crystal, space group, theory, remark, "Ea(CH4(g) dissociative adsorption, r2SCAN) [eV]", kinetic barrier to dissociation of surface-bound CH4 with the r2SCAN meta-GGA [eV], ETS for CH4 dissociation in r2SCAN [eV]
Ir2 Mg2 Zn1(100), "Immm, orthorhombic", r2SCAN, "on (100), C next to Mg, H to Ir and Mg", 1.15, 1.27, 1.15